Calculated properties

Task: estimate the RPA, on RPBE's structures result for GaTiSi (010) (Cmcm).
Answer: RPA adsorption energy of CO -1.06 eV

Q: What does the study of adsorption in the RPA (on RPBE's orbitals and r2SCAN+rVV10's structures) give for chalcopyrite SnBeP2 (110) (sites: 1)?
A: The RPA adsorption energy of CO is -0.21 eV.